TlInBi2O8 (C2/m) by GGA-PBEsol → unit cell volume 382.0 Å³, number of formula units Z 2, volume per atom 15.92 Å³
HfWO4 (P-421m) by r2SCAN meta-GGA → unit cell volume 285.6 Å³, number of atoms in the cell 24, volume per atom 11.90 Å³
benitoite-type BaTiSi3O9 by SCAN → unit cell volume (Z = 2) 373.0 Å³, volume per atom 13.32 Å³
CdMnTe2 (P4/mmm) by MACE-MPA-0 (machine-learned potential) (remark: not the ground state) → unit cell volume 107.9 Å³, number of atoms in the cell 4
AsSeI (P3m1) by r²SCAN+rVV10 → unit cell volume (Z = 1) 85.80 Å³, volume per atom 28.60 Å³
Ta2TiMoS8 (Pmm2) by DFT-LDA → unit cell volume 212.6 Å³, number of atoms in the cell 12, volume per atom 17.72 Å³
alpha-copper indium diselenide by B1WC → unit cell volume 383.7 Å³, number of formula units Z 4
ordered Hf0.75Zr0.25Sb0.5As0.5 (P3m1) by r2SCAN meta-GGA → unit cell volume (8 atoms) 174.7 Å³
CaZnGaSiP (P3m1) by r2SCAN meta-GGA → unit cell volume (5 atoms) 100.1 Å³
Ti9SnO20 (C2/m) by r2SCAN meta-GGA → unit cell volume 635.4 Å³, number of atoms in the cell 60
SrCu2O2 (I41/amd) by BLYP → unit cell volume (Z = 4) 318.8 Å³
Y2NiSb2 (I-42d) by r²SCAN+rVV10 → unit cell volume (20 atoms) 490.4 Å³
cadmoselite (cadmium selenide) by MACE-MPA-0 (machine-learned potential) → unit cell volume (Z = 2) 121.2 Å³
FeNiB2 (I41md) by r2SCAN meta-GGA → unit cell volume (Z = 4) 128.3 Å³, volume per atom 8.020 Å³
La6Al7 (R-3m) by r²SCAN+rVV10 → unit cell volume (hexagonal axes, Z = 3) 972.2 Å³, volume per atom 24.93 Å³
Zr4SnPN2 (P-6m2) by vdW-DF3-opt1 → unit cell volume (Z = 1) 128.5 Å³